Task: estimate the PBEsol result for NiIr₂ in Immm, No. 71.
Answer: unit cell volume (6 atoms) 77.38 Å³

Task: estimate the vdW-DF3-opt2 result for LiSrAlF₆ (LiSAF).
Answer: conventional cell volume (18 atoms) 229.9 Å³